At the PET-MAD-S 1.6+D3(BJ) (machine-learned potential) level, Ca2LiNS (space group P4/mmm) shows a lowest optical phonon at the zone centre (negative if imaginary) of 87.87 cm⁻¹. According to GLLB-SC, ordered NaTaSe1.5S0.5 (space group P3m1) (under biaxial strain of -1% in the (0001) plane) has a calculated band gap of 1.08 eV.